DFT results

According to derived from AMSET without the carriers' screening of phonons (r2SCAN's bands fitted to HSE06's, with spin-orbit coupling), and from the phonons' Boltzmann equation (r2SCAN), monoclinic LaYO₂(O₂) in Cm has a peak figure of merit with electrons at 900 K for the lattice scaled from 300 K of 0.101.